DFT results

Crystal; Symmetry; Case; Theory; Remark; Result
La3Co3Bi; P63/m; -; SevenNet-l3i5 (machine-learned potential); without LO-TO splitting; maximum zone-center phonon frequency (no LO-TO splitting) 290 cm⁻¹
La5Y3Se8; R-3m; -; r²SCAN+rVV10; -; "unscreened free-carrier plasma energy ħω_p 5.15 eV; energy of the lowest-lying plasmon 11.58 eV; plasmonic quality factor −ε_1/ε_2 at 633 nm 0.88; solar absorptance α_s (opaque) 39 %; T_lum (film thickness 10 nm) 71 %; spectral width of the hyperbolic regime 0.00 eV"
Ag3BiCd2O6; C2/m; Bi-site vacancy, assuming phase equilibrium with the bulk decomposition products; r²SCAN with HSE06 band edges; -; "defect formation energy ΔH_D,q (q = +1, E_F = E_V) 6.10 eV; defect formation energy ΔH_D,q (q = 0, E_F = E_V) 6.59 eV; defect formation energy ΔH_D,q (q = -1, E_F = E_V) 7.66 eV"
GeAsSe; Pnna; -; r²SCAN+rVV10; -; "elastic stiffness constant C44 8.7 GPa; elastic stiffness constant C55 11.8 GPa; elastic stiffness constant C66 46.7 GPa"
Cs2TlVF6; R-3m; -; r²SCAN+U; -; "calculated E_g (direct) 1.91 eV; calculated band gap with SOC 1.86 eV"
(20-1) GeSiSe3 surface; C2/m; -; r²SCAN+D4; -; surface energy γ 0.27 J m-2
LuBi2O4I; P4/mmm; hole transport; r²SCAN + spin-orbit coupling; -; "maximum PF/τ at 300 K 18 ×10¹⁰ W/(m K² s); maximum PF/τ at 600 K 34 ×10¹⁰ W/(m K² s); maximum PF/τ at 900 K 50 ×10¹⁰ W/(m K² s)"
La2WO4(TeO3)2; C2/c; -; DFT (r2SCAN); -; formation energy per atom -2.44 eV per atom